Simulation summary

| Crystal | Space group | Case | Theory | Remark | Result |
|---|---|---|---|---|---|
| BaZrO3(100) with an ErAs(100) overlayer | - | - | r2SCAN+rVV10 | this method failed a lab check: work of separation | ideal work of separation (W_sep) 1.41 J m-2 |
| Sc2TaWC4 | P2/m | - | r²SCAN | - | CIELAB lightness L* 73; colour parameter a* 0.00; b* 4; metric chroma C*ab 4 |
| olivine-type CoPO4 | - | - | r2SCAN+U | - | enthalpy of formation -1.90 eV per atom |
| Zr2CoNiBi2 | P-4m2 | - | r²SCAN | - | DOS within ~0.2 eV of EF 0.464 states/eV per atom; VRH shear modulus G 61.52 GPa; aggregate Young's modulus Y (VRH) 158.2 GPa; elastic stiffness constant C11 199.9 GPa; elastic stiffness constant C12 101.2 GPa; elastic stiffness constant C13 68.49 GPa |
| BaMgGa4 | P6/mmm | - | r²SCAN | - | absorptive part of the interband relative permittivity at 3 eV 11; absorptive part of the interband relative permittivity at 5 eV 5.8 |
| SrCaV2O6 | Pmc2_1 | - | r2SCAN+U | - | C44 109 GPa; C55 109 GPa; C66 91.7 GPa |
| monoclinic AlNbO4 | - | (001) plane strained biaxially by +1% | PET-MAD-S 1.6+D3(BJ) (machine-learned potential) | - | volume per atom 11.8 Å3/atom |
| Si7C | P-4m2 | - | MEAM (force field) | - | volume per atom 17.6 Å3/atom |
| BaCa2MgSi2O8 | P-3 | Ca vacancy (VCa) | r2SCAN with HSE06 band edges | - | no. of unpaired electrons for defect charge +2 2; no. of unpaired electrons for defect charge 0 0.00; no. of unpaired electrons for defect charge -1 1; no. of unpaired electrons for defect charge -2 0.00 |
| Pd12In3Bi | P4/mmm | - | r²SCAN | - | free-carrier plasma energy without interband screening 3.55 eV; minimum Drude plasma frequency over polarization directions 3.00 eV; −ε′/ε″ (633 nm) 0.29; solar absorptivity of the opaque material 36 %; visible light transmittance of a 10 nm film 18 %; hyperbolic bandwidth 0.00 eV |
| BiSbTe3 | R3m | Sb interstitial (Sb_i), at the chemical potential limit most favorable to the defect | r2SCAN+rVV10 with HSE06 band edges | further charges may be stable | defect formation energy of the +3 charge state for EF at the valence band edge 0.34 eV; defect formation energy of the -1 charge state for EF at the valence band edge 2.81 eV |
| CdGa4As4S(01-120) | R3m | outermost layer S, subsurface CdGa4As4, from the bulk band edges | HSE | - | surface ionisation energy 5.39 eV |
| YCuS2(101)/As2Te3(001) | - | - | r2SCAN+rVV10 with HSE06 band edges | - | valence band step from As2Te3 to YCuS2 -0.80 eV; conduction band step from As2Te3 to YCuS2 1.19 eV |
| Mo2Ag2Cu | I4mm | - | r²SCAN | - | DOS within ~0.2 eV of EF 0.653 states/eV per atom |
| Sc2Ir5SiB2 | P4/mbm | n-type carriers | HSE06 + SOC | - | (S²σ/τ)_max at T = 300 K 5.0 ×10¹⁰ W/(m K² s); (S²σ/τ)_max at T = 600 K 20 ×10¹⁰ W/(m K² s); (S²σ/τ)_max at T = 900 K 42 ×10¹⁰ W/(m K² s) |
| Hg2CdTe2Se | Cmc2_1 | - | r2SCAN+rVV10 | - | modulus of rigidity 13 GPa; Young's modulus (Y) 35 GPa |
| AgMnSeF2 | P4/mmm | - | r²SCAN | - | density of states at the Fermi energy 0.23 per eV per atom |
| Sr2PdF6 | Cmce | - | r²SCAN | - | rms vibrational amplitude of strontium along a single axis at T = 298 K 0.089 Å; rms vibrational amplitude of palladium along a single axis at T = 298 K 0.086 Å; rms vibrational amplitude of fluorine along a single axis at T = 298 K 0.117 Å |
| PtTe2/HfSSe van der Waals heterostructure | - | - | r2SCAN+rVV10 with HSE06 band edges | unreliable, as it has next to no gap; this method failed a lab check: barrier for holes | valence band step from PtTe2 to HfSSe -1.40 eV |
| K3V3O8 | P-3m1 | - | r2SCAN+U and HSE06 | - | clamped-ion dielectric permittivity ε(∞) 3.58; lattice contribution to the permittivity ε_latt 7.18; refraction index 1.89; double refraction 0.075; below-bandgap Fresnel reflectance 0.095; electronic contribution to the polarizability 22.4 Å³ per formula unit |
| C | Fd-3m | B–vacancy pair (VC–BC) | HSE | B_C–v_C(-3) may not be converged | net spin moment at charge -3 0 μ_B |
| Pt7Sb | Fm-3m | - | PBEsol + SOC | - | rms Fermi velocity 0.23 ×10⁶ m/s; ħω_ln 9.0 meV; Allen–Dynes root-mean-square phonon frequency ω2 11 meV; electron-phonon coupling constant λ times mean square phonon energy 56 meV²; phonon energy at which the cumulative electron-phonon coupling λ(ω) reaches half its total 9.6 meV; ħω_max 23 meV |
| GaCrF6 | R-3 | - | HSE | - | computed VBM–CBM gap 5.31 eV |
| Sr3ScInSb4 | Cm | - | r²SCAN | - | volume per atom 34.9 Å3/atom |
| HoCo5P3 | Pnma | - | r²SCAN | - | density of states at the Fermi energy 0.22 per eV per atom |
| tetragonal TbPO4 | - | H in an interstitial position (H_i) | HSE | 4f levels left out | (−1/+1) CTL above the VBM 4.83 eV; (−1/+1) CTL below the CBM 3.05 eV |
| NiFeO3 | R3 | temp. 300 K | r2SCAN+U | - | size of cubic forces relative to harmonic forces in per cent for classical thermal motion 17; percentage of the inverse lifetime of heat-carrying phonons due to four-phonon collisions 3; wave-like tunneling share of κL in percent 3 |
| Tl2RuOF5 | I4mm | - | r²SCAN | - | absolute local spin moment on Ru including SOC 1.32 μ_B; absolute local spin moment on O including SOC 0.49 μ_B |
| SrLaAsTe | R3m | - | r2SCAN and r2SCAN+rVV10 | - | low-frequency dielectric constant 16.9 |
| CsTlO2 | P63/mmc | - | HSE | - | computed VBM–CBM gap 2.11 eV |
| Hf2Cr4Ge5 | Ibam | - | r²SCAN | - | principal component of the electric field gradient at the hafnium site 7.18 ×10²¹ V/m²; asymmetry parameter of the electric field gradient at Hf 0.27; Hf quadrupolar coupling constant CQ (absolute value) 585 MHz; position of the highest-frequency peak in the hafnium NQR spectrum 124 MHz |
| Y2MnZnC | P4/mmm | - | DFT-LDA | - | DOS within ~0.4 eV of EF 0.912 states/eV per atom; largest atomic spin magnetic moment 0.000 μ_B |